When Al3PtSc2 (No. 194) is calculated with r2SCAN meta-GGA, the cell volume is 206.9 Å³ and the number of atoms in the cell is 12.
When Al4SrBa (No. 216) is calculated with r2SCAN meta-GGA, the volume of the unit cell (24 atoms) is 590.7 Å³.
When WFe4Al3 (P4/mmm) is calculated with r2SCAN meta-GGA, the volume of the unit cell (Z = 1) is 102.1 Å³.
When B5P3N2 (No. 160) is calculated with PET-OMAD-S (machine-learned potential), the cell volume (hexagonal axes, Z = 3) is 278.8 Å³.
When MnGd2O6 (No. 121) is calculated with DFT (PBE), the conventional cell volume (18 atoms) is 256.7 Å³ and the volume per atom is 14.26 Å³.
We ran r2SCAN meta-GGA on AlMg2CuS4 (No. 31) and found that its volume of the unit cell (16 atoms) is 328.2 Å³.
When FeNb11 (No. 71) is calculated with r²SCAN+rVV10, the unit cell volume (24 atoms) is 412.1 Å³ and the volume per atom is 17.17 Å³.
When LaSrBa2S4 (No. 10) is calculated with r²SCAN+rVV10, the volume of the conventional unit cell (Z = 1) is 231.5 Å³ and the volume per atom is 28.94 Å³.
When Co6Hf2C (No. 225) is calculated with PET-OMat-S (machine-learned potential), the volume of the unit cell (Z = 4) is 418.2 Å³.
We ran r2SCAN meta-GGA on Zn3K2SiAs4 (No. 72) and found that its unit cell volume (Z = 4) is 938.0 Å³ and its volume per atom is 23.45 Å³.
We ran r²SCAN+rVV10 on La2Te (No. 166) and found that its unit cell volume (hexagonal axes, Z = 3) is 342.4 Å³ and its volume per atom is 38.05 Å³.
We ran MACE-MPA-0 (machine-learned potential) on Ni2Mo (No. 191) and found that its cell volume V (Z = 1) is 36.99 Å³.
We ran r2SCAN meta-GGA on Zr7CN8 (No. 2) and found that its volume of the unit cell is 217.8 Å³ and its number of formula units Z is 1.
We ran DFT (PBE) on Al2GaNP2 (No. 156) and found that its volume of the conventional unit cell (6 atoms) is 103.8 Å³ and its volume per atom is 17.30 Å³.
When ZrSi2N4 (No. 6) is calculated with DFT (PBE), the unit cell volume (14 atoms) is 174.1 Å³.
We ran SevenNet-l3i5 (machine-learned potential) on Ni3Ca2As (No. 166) and found that its conventional cell volume (hexagonal axes) is 287.7 Å³ and its number of formula units Z is 3.